| crystal | symmetry | method | remark | result |
|---|---|---|---|---|
| SnTa3S6 | P63/mcm | r²SCAN | - | energy above hull 0.0 meV/atom; cohesive energy 5.62 eV/atom; states at Fermi level 0.25 per eV per atom; unenhanced Sommerfeld coefficient 6.0 mJ/(mol K²); density 6.69 g/cm³; formation energy with spin-orbit coupling -1.129 eV/atom |
| Y2AuP2O | C2/m | r²SCAN | - | energy above hull 68 meV/atom; cohesive energy 5.42 eV/atom; states at Fermi level 0.05 per eV per atom; unenhanced Sommerfeld coefficient 0.66 mJ/(mol K²); density 6.70 g/cm³; formation energy with spin-orbit coupling -1.883 eV/atom |
| SrLaCoFeO6 | Cm | r²SCAN+U | - | vibrational entropy (50 K) 13 J/(mol K); vibrational entropy (100 K) 51 J/(mol K); vibrational entropy (200 K) 139 J/(mol K); vibrational entropy (298 K) 214 J/(mol K); vibrational entropy (600 K) 370 J/(mol K); vibrational entropy (1000 K) 493 J/(mol K) |
| PtCuAu2 | R3m | r²SCAN | - | energy above hull 51 meV/atom; cohesive energy 4.15 eV/atom; states at Fermi level 0.36 per eV per atom; unenhanced Sommerfeld coefficient 3.40 mJ/(mol K²); density 17.38 g/cm³; formation energy with spin-orbit coupling -0.042 eV/atom |
| ScTiFe3Re | R3m | PBEsol+DMFT | not the ground state | electronic heat capacity coefficient γ 50.724 mJ/(mol K²) |
| Y2RuGe | Amm2 | r²SCAN | - | energy above hull 54 meV/atom; cohesive energy 5.27 eV/atom; states at Fermi level 0.46 per eV per atom; unenhanced Sommerfeld coefficient 4.32 mJ/(mol K²); density 6.58 g/cm³ |
| IrTeSe2 | P1 | r²SCAN | - | energy above hull 92 meV/atom; cohesive energy 3.84 eV/atom; states at Fermi level 0.03 per eV per atom; unenhanced Sommerfeld coefficient 0.28 mJ/(mol K²); density 8.08 g/cm³; formation energy with spin-orbit coupling -0.219 eV/atom |
| Ag2AlBS4 | I-4 | r²SCAN | - | vibrational entropy (50 K) 36.0 J/(mol K); vibrational entropy (100 K) 84.0 J/(mol K); vibrational entropy (200 K) 165.6 J/(mol K); vibrational entropy (298 K) 228.0 J/(mol K); vibrational entropy (600 K) 354.4 J/(mol K); vibrational entropy (1000 K) 452.8 J/(mol K) |
| Nb5Co4P4 | I4/m | r²SCAN | - | energy above hull 0.0 meV/atom; cohesive energy 5.80 eV/atom; states at Fermi level 0.48 per eV per atom; unenhanced Sommerfeld coefficient 14.7 mJ/(mol K²); density 7.95 g/cm³ |
| Pt12AuIn3 | P4/mmm | r²SCAN | - | energy above hull 23 meV/atom; cohesive energy 5.23 eV/atom; states at Fermi level 0.98 per eV per atom; unenhanced Sommerfeld coefficient 37.1 mJ/(mol K²); density 18.6 g/cm³; formation energy with spin-orbit coupling -0.279 eV/atom |
| Mg16InAl12 | Cm | r²SCAN | - | energy above hull 13 meV/atom; cohesive energy 2.53 eV/atom; states at Fermi level 0.33 per eV per atom; unenhanced Sommerfeld coefficient 22.6 mJ/(mol K²); density 2.39 g/cm³ |
| Y2ScZr | P4mm | r²SCAN | - | energy above hull 124 meV/atom; cohesive energy 4.37 eV/atom; states at Fermi level 1.30 per eV per atom; unenhanced Sommerfeld coefficient 12.24 mJ/(mol K²); density 4.60 g/cm³ |
| LaMg2Ag2In2 | R-3m | r²SCAN | - | energy above hull 72 meV/atom; cohesive energy 2.89 eV/atom; states at Fermi level 0.49 per eV per atom; unenhanced Sommerfeld coefficient 8.05 mJ/(mol K²); density 6.38 g/cm³ |
| Ba2MgPd2 | C2/m | r²SCAN | - | energy above hull 32 meV/atom; cohesive energy 3.32 eV/atom; states at Fermi level 0.49 per eV per atom; unenhanced Sommerfeld coefficient 5.70 mJ/(mol K²); density 5.82 g/cm³ |
| ZnGaAl | Amm2 | r²SCAN | - | energy above hull 59 meV/atom; cohesive energy 2.57 eV/atom; states at Fermi level 0.33 per eV per atom; unenhanced Sommerfeld coefficient 2.31 mJ/(mol K²); density 5.51 g/cm³ |
| Sr2InTeO6 | P21/c | r²SCAN | - | energy above hull 102 meV/atom; cohesive energy 4.70 eV/atom; states at Fermi level 0.14 per eV per atom; unenhanced Sommerfeld coefficient 3.4 mJ/(mol K²); density 6.12 g/cm³; formation energy with spin-orbit coupling -2.158 eV/atom |